{"formula": "Y2Ir2Sn", "sg": "Immm", "xc": "DFT-r2SCAN", "cell volume V [Å³]": 215.0, "number of formula units Z": 2}
{"formula": "hcp Sr", "sg": "P63/mmc", "xc": "PET-OMat-S (machine-learned potential)", "cell volume V (2 atoms) [Å³]": 109.7, "volume per atom [Å³]": 54.84}
{"formula": "BaCo2Si2", "sg": "I4/mmm", "xc": "DFT-r2SCAN", "cell volume V (10 atoms) [Å³]": 186.8, "volume per atom [Å³]": 18.68}
{"formula": "MgZn2-type KAu2", "xc": "DFT-PBE", "cell volume V (Z = 4) [Å³]": 284.5}
{"formula": "LiTaO3", "sg": "R-3c", "xc": "SevenNet-l3i5 (machine-learned potential)", "cell volume V (hexagonal axes, Z = 6) [Å³]": 329.7}
{"formula": "Hf2Ru6C", "sg": "Fm-3m", "xc": "DFT-r2SCAN", "cell volume V [Å³]": 505.3, "number of atoms in the cell": 36}
{"formula": "SiO2", "sg": "C2221", "xc": "MACE-MPA-0 (machine-learned potential)", "cell volume V (24 atoms) [Å³]": 379.3}
{"formula": "NaGeN", "sg": "P63mc", "xc": "PET-OMAD-S (machine-learned potential)", "cell volume V (6 atoms) [Å³]": 85.32, "volume per atom [Å³]": 14.22}
{"formula": "Ta2PdRu5Si4", "sg": "I4/mmm", "xc": "PET-MAD-S 1.6 (machine-learned potential)", "cell volume V (Z = 2) [Å³]": 328.0, "volume per atom [Å³]": 13.67}
{"formula": "FeTi2Ga2", "sg": "P4/mbm", "xc": "DFT-PBEsol", "cell volume V [Å³]": 146.9, "number of atoms in the cell": 10}
{"formula": "Y2Cu2GeSn", "sg": "P3m1", "xc": "DFT (LDA)", "cell volume V [Å³]": 113.3, "number of formula units Z": 1, "volume per atom [Å³]": 18.88}
{"formula": "GaGeSb", "sg": "P-3m1", "xc": "DFT (LDA)", "cell volume V (6 atoms) [Å³]": 156.6}